First-principles data

HSE run on AgZnGaTe3 in I-42d finished: unit-cell volume (48 atoms) = 1451 Å³, volume per atom = 30.22 Å³
PBEsol+D3(BJ) run on chalcopyrite ZGP in No. 122 finished: unit cell volume = 313.8 Å³, number of atoms in the cell = 16
r²SCAN+rVV10 run on NaTlBaCl6 in P312 finished: unit cell volume (Z = 1) = 269.5 Å³
PET-MAD-S 1.6 (machine-learned potential) run on In4Sb3N in P-43m finished: conventional cell volume = 231.1 Å³, number of atoms in the cell = 8
PET-OMAD-S (machine-learned potential) run on aluminum antimonide in No. 216 finished: unit cell volume (Z = 4) = 233.1 Å³
r²SCAN run on baddeleyite (zirconium oxide) finished: cell volume V (Z = 4) = 141.7 Å³
r²SCAN run on La2SeS2 in Pnma finished: cell volume = 524.2 Å³, number of formula units Z = 4
PET-OMat-S (machine-learned potential) run on Co₃Fe₂Ge in No. 164 finished: unit cell volume = 70.07 Å³, number of atoms in the cell = 6, volume per atom = 11.68 Å³
SevenNet-l3i5 (machine-learned potential) run on Ge2SnSi3N8 in C2 finished: cell volume = 317.1 Å³, number of atoms in the cell = 28
r²SCAN+rVV10 run on RuLa₆I₁₀ in No. 2 finished: unit cell volume (17 atoms) = 707.4 Å³
SevenNet-l3i5 (machine-learned potential) run on fcc copper finished: conventional cell volume (4 atoms) = 47.16 Å³
PET-OMat-S (machine-learned potential) run on cubic perovskite BiAlO₃ finished: cell volume V = 54.41 Å³, number of atoms in the cell = 5
GGA-PBEsol run on InZn₂ in No. 59 finished: cell volume (6 atoms) = 111.4 Å³
r²SCAN run on silicon diselenide in No. 5 finished: unit cell volume (Z = 8) = 789.1 Å³
GGA-PBEsol run on Rh₃Pt₇ in No. 156 finished: conventional cell volume (Z = 1) = 146.7 Å³
SCAN+rVV10 run on AlZnCsF₆ in No. 149 finished: cell volume V (9 atoms) = 148.3 Å³
r²SCAN run on SrZrN2 in R-3m finished: conventional cell volume (hexagonal axes, 12 atoms) = 174.8 Å³, volume per atom = 14.57 Å³
r²SCAN+D3(BJ) run on C10H6Te2 in P-1 (remark: doubtful: the cell isn't fully relaxed) finished: volume of the conventional unit cell (Z = 2) = 454.3 Å³
r²SCAN run on ScAlO3 in Pm-3m finished: unit-cell volume = 47.06 Å³, number of formula units Z = 1, volume per atom = 9.412 Å³
vdW-DF3-opt1 run on Ga₂Ca₃O₆ in No. 139 finished: unit cell volume (22 atoms) = 268.4 Å³, volume per atom = 12.20 Å³
vdW-DF-cx run on Au in Im-3m finished: unit cell volume (2 atoms) = 35.02 Å³
PET-OMat-S (machine-learned potential) run on SnCo₇ in No. 225 finished: unit cell volume = 382.8 Å³, number of formula units Z = 4
r²SCAN run on Ni₃K₂S₄ in No. 70 finished: conventional cell volume (72 atoms) = 1500 Å³
r²SCAN run on alpha-AlLiSi₂O₆ finished: unit cell volume = 389.6 Å³, number of atoms in the cell = 40, volume per atom = 9.740 Å³